Calculated properties

| Formula | Symmetry | Case | Theory | Result |
|---|---|---|---|---|
| In2MgGeN4 | I-42m | - | HSE06 | lowest optical-branch frequency at the BZ center (negative for an imaginary mode) 146.0 cm^-1 |
| In6Al2O | Fm-3m | on the lattice of Sc6Al2O | PBEsol | lowest optical-branch frequency at the BZ center (negative for an imaginary mode) -50.71 cm^-1 |
| Al2In3P3As2 | Imm2 | biaxial ε∥ = -1%, (001) plane | PBEsol | lowest optical-branch frequency at the BZ center (negative for an imaginary mode) 44.05 cm^-1 |
| rhombohedral boron nitride | - | external pressure of 3 GPa | rev-vdW-DF2 | lowest optical-branch frequency at the BZ center (negative for an imaginary mode) 724.6 cm^-1; average κL at 300 K (isotopically pure) 375.8 W/(m·K) |
| Ta4Ti | R-3m | -3.6% biaxial strain in (0001), no Poisson relaxation | HSE06 | lowest optical-branch frequency at the BZ center (negative for an imaginary mode) 94.77 cm^-1 |
| titanium tin carbide | R3m | with the lattice vectors of Ti2GaC | r2SCAN | lowest optical-branch frequency at the BZ center (negative for an imaginary mode) 120.2 cm^-1 |
| Ir3Pd3Ge2Si | P-6 | - | PET-OMAD-S (machine-learned potential) | lowest optical-branch frequency at the BZ center (negative for an imaginary mode) 52.15 cm^-1 |
| Hg4ZnMgSe4Te2 | Cm | external pressure of 8 GPa | PBEsol | lowest optical-branch frequency at the BZ center (negative for an imaginary mode) 19.22 cm^-1 |